Simulation summary

LiNiCr(PO4)2 in Cm, temperature: 300; hybrid DFT (HSE06) (remark: without scattering by spins); largest eigenvalue of the κ_l tensor at 300 K (HSE06 + BTE) 9.53 W/(m K); direction-averaged LTC in the isotopically pure limit at 300 K (phonon BTE at the HSE06 level) 8.07 W/(m K); HSE06 lattice thermal conductivity in the a direction at 300 K from the phonon BTE 9.14 W/(m K); bb component of the lattice thermal conductivity tensor at 300 K (BTE with HSE06 force constants) 8.91 W/(m K); lattice thermal cond. κ_latt ∥ c (T = 300 K, HSE06, Boltzmann eq.) 5.93 W/(m K)